ordered AlP0.4Sb0.6 [Imm2] by r2SCAN+SOC -> effective mass of electrons 0.36 m_0
TiGa5Y3O14 [P321] by r²SCAN -> effective mass of electrons 2.70 m_0
Y4N2S3 [C2/c] by r²SCAN -> effective mass of electrons 1.50 m_0
Sb4S3Te3 [Cm] by rev-vdW-DF2 -> effective mass of electrons 0.28 m_0
Mg2CaSe3 [Immm] by r²SCAN -> effective mass of electrons 0.48 m_0
BiLa2O5 [C2] by r²SCAN -> effective mass of electrons 1.10 m_0
HgCa2P2 [I4/mmm] by LAK -> effective mass of electrons 0.67 m_0
Nb2FeS6 [Cm], -0.8% strain applied along the [010] axis by HSE06+D3 -> effective mass of electrons 0.78 m_0
AgSnO5P [C2/c] by r²SCAN -> effective mass of electrons 0.41 m_0
AuAg2TlF8 [P-1] by r²SCAN -> effective mass of electrons 0.63 m_0
InAsO4 [I41/a] by PBEsol -> effective mass of electrons 0.19 m_0
C7H8O5 [C2/c] by r2SCAN+rVV10 -> effective mass of electrons 6.00 m_0
BiAuSnTe3 [P21/m] by r2SCAN+rVV10 -> effective mass of electrons 0.24 m_0
BiInSe3 [Pnma] by r2SCAN+rVV10 -> effective mass of electrons 0.39 m_0
YBr3 [R-3] by r2SCAN+rVV10 -> effective mass of electrons 2.00 m_0
FrBr2 [I4/mmm] by r2SCAN+rVV10 -> effective mass of electrons 1.50 m_0